According to LDA, Zr$_2$Co$_2$Li (Immm) has a DOS near E$_F$ (about ±0.4 eV) of 0.821 states/eV per atom.
According to mBEEF, Cu6MoO8 (Pm-3) (-3.6% uniaxial strain along [110]) has a DOS near E$_F$ (about ±0.4 eV) of 0.733 states/eV per atom.
According to LAK, CuInSn (P42/mmc) has a DOS near E$_F$ (about ±0.4 eV) of 0.300 states/eV per atom.
According to r2SCAN, Fe substituting for Mn in Mn2AlB2 (P4/mbm) (1 in 12) has a DOS near E$_F$ (about ±0.4 eV) of 0.343 states/eV per atom, a spin polarization around the Fermi energy of 53.79 %, a total spin moment per cell of 6.926 μ_B and a largest local spin magnetic moment μ$_{spin}$ of 1.639 μ_B.
At the r2SCAN level, V$_\text{Ag}$ (q = 0) in Ca$_3$Pd$_7$Ag$_2$ (C2/m) (cell size N$_{atoms}$ = 36) shows a DOS near E$_F$ (about ±0.4 eV) of 0.437 states/eV per atom.
According to r2SCAN, YTiVIr2 (F222) has a DOS near E$_F$ (about ±0.4 eV) of 0.711 states/eV per atom, a Voigt–Reuss–Hill shear modulus of 51.84 GPa, a modulus of elasticity (Hill average) of 141.1 GPa, a Poisson's ratio (Hill) of 0.361, an aggregate compressional wave velocity V$_P$ of 4.819 km s⁻¹ and a transverse elastic wave velocity in the polycrystal of 2.248 km s⁻¹.
According to r2SCAN, CrPt$_6$Cu (Fm$\bar{3}$m) has a DOS near E$_F$ (about ±0.4 eV) of 1.024 states/eV per atom, a spin polarization around the Fermi energy of 14.31 % and a largest local spin magnetic moment μ$_{spin}$ of 3.325 μ_B.
According to r2SCAN, HfVNi$_2$Ge$_2$ (Pmm2) (1/1 superlattice) has a DOS near E$_F$ (about ±0.4 eV) of 0.715 states/eV per atom, a spin polarization around the Fermi energy of 25.95 % and a largest local spin magnetic moment μ$_{spin}$ of 1.905 μ_B.
According to r²SCAN+SOC, V$_\text{Al}$ (q = 0) in Zr$_3$Ir$_2$RhAl$_3$ (P31m) (cell size N$_{atoms}$ = 27) has a DOS near E$_F$ (about ±0.4 eV) of 0.545 states/eV per atom.
At the HISS level, Na$_\text{Cr}$ in cubic Laves phase TiCr$_2$ (1 out of 16) shows a DOS near E$_F$ (about ±0.4 eV) of 0.571 states/eV per atom.
According to r²SCAN+D3(BJ)-ATM, ScZn$_2$ (Fd$\bar{3}$m) has a DOS near E$_F$ (about ±0.4 eV) of 0.765 states/eV per atom, a polarization-averaged intraband plasma energy of 4.497 eV, a ρ$_{0λ}$ averaged over transport directions of 11.13 10⁻¹⁶ Ω m² and a relative energy E$_{rel}$ (reference: P6/mmm structure) of 16.55 meV per atom.
According to r²SCAN+SOC, Ba$_2$Pd$_4$AuSn$_3$ (P$\bar{4}$m2) has a DOS near E$_F$ (about ±0.4 eV) of 0.512 states/eV per atom.
At the BEEF-vdW level, ZrTi7Au2Ag2 (I4mm) shows a DOS near E$_F$ (about ±0.4 eV) of 0.834 states/eV per atom.
According to r²SCAN+rVV10, Hf$_\text{Mo}$ in WMoSi$_2$ (P4mm) (1 out of 8) has a DOS near E$_F$ (about ±0.4 eV) of 0.318 states/eV per atom.
According to r²SCAN+D3(BJ), V$_2$MoSe$_6$ (P$\bar{1}$) has a DOS near E$_F$ (about ±0.4 eV) of 0.409 states/eV per atom.
At the LAK level, Pt$_2$NiAl$_3$ (Fmmm) shows a DOS near E$_F$ (about ±0.4 eV) of 0.573 states/eV per atom and an energy relative to the ordered P$\bar{4}$m2 structure of 28.69 meV per atom.